Computed values

* FeB-type TiSi in Pnma: HSE cell volume 116.5 Å³, number of atoms in the cell 8, volume per atom 14.56 Å³
* Th₂Ta in #140: r²SCAN cell volume (Z = 4) 338.6 Å³
* HfTaN₃ in #54: r²SCAN cell volume V 968.8 Å³, number of atoms in the cell 80
* ErNiSn in #62: r²SCAN unit-cell volume (12 atoms) 235.9 Å³, volume per atom 19.66 Å³
* Cs₂BaNpO₅ in #71: r²SCAN+U conventional cell volume (Z = 2) 373.5 Å³
* BaThPd₂P₂ in #194: r²SCAN conventional cell volume (12 atoms) 267.1 Å³
* Al2WO6 in P-31m: GGA-PBEsol unit cell volume 84.25 Å³, number of formula units Z 1, volume per atom 9.361 Å³
* Al3Y3AgCuZn in P-6: PET-MAD-S 1.6 (machine-learned potential) unit-cell volume 182.6 Å³, number of atoms in the cell 9
* Cd3MgS3Se in R3m: PET-OMat-S (machine-learned potential) unit-cell volume (hexagonal axes) 630.1 Å³, number of atoms in the cell 24, volume per atom 26.25 Å³
* V₂MnFe in #123: r²SCAN (remark: doubtful) volume of the unit cell 52.89 Å³, number of atoms in the cell 4
* D-type Er₂S₃: GGA-PBE cell volume (30 atoms) 700.5 Å³
* Ge₂TiSnO₆ in #160: GGA-PBEsol cell volume (hexagonal axes) 384.9 Å³, number of atoms in the cell 30, volume per atom 12.83 Å³
* Ta₂CuAl in #47: GGA-PBEsol volume of the conventional unit cell 61.90 Å³, number of formula units Z 1, volume per atom 15.48 Å³
* GeMoO5 in P4/n: r²SCAN unit cell volume 174.4 Å³, number of atoms in the cell 14
* InPS₄ in #82: r²SCAN conventional cell volume (12 atoms) 299.5 Å³
* NiZr2Te4 in P-1: r²SCAN volume of the unit cell 415.4 Å³, number of atoms in the cell 14
* Fe₁₃Mn₃ in #123: MACE-MPA-0 (machine-learned potential) unit cell volume 184.3 Å³, number of formula units Z 1
* MgNiF₄ in #65: PET-OMat-S (machine-learned potential) cell volume (12 atoms) 137.3 Å³
* SrAuAl₂Ge in #107: GGA-PBEsol cell volume 206.5 Å³, number of formula units Z 2
* C₈H₄N₂ in #14: PET-OMat-S+D3(BJ) (machine-learned potential) cell volume 306.1 Å³, number of atoms in the cell 28
* VTiSi in F-43m: r²SCAN (remark: doubtful) unit cell volume 218.6 Å³, number of formula units Z 4
* γ-Si₃N₄ in #227: r²SCAN+D3(BJ) unit cell volume 458.0 Å³, number of atoms in the cell 56, volume per atom 8.179 Å³
* CsMgAgS₂ in #67: r²SCAN+D3(BJ)-ATM+SOC unit cell volume 539.4 Å³, number of atoms in the cell 20
* TaZrSi₄ in #8: r²SCAN volume of the conventional unit cell 207.4 Å³, number of atoms in the cell 12